First-principles data

Within r²SCAN, PdBaGe₂ (space group Cmcm, orthorhombic) is found to have a unit cell volume of 377.0 Å³ and a number of atoms in the cell of 16.

Within r²SCAN, Al₅TiZr₆ (space group Immm, orthorhombic) is found to have a volume of the unit cell of 466.8 Å³ and a number of atoms in the cell of 24.

Within r²SCAN, Ni₁₀MgLa (space group Pmmm, orthorhombic) is found to have a cell volume of 158.9 Å³, a number of formula units Z of 1 and a volume per atom of 13.24 Å³.

TiZrAs₂ (space group P-3m1, trigonal) was studied in r²SCAN-L, where its volume of the unit cell (8 atoms) equals 152.9 Å³.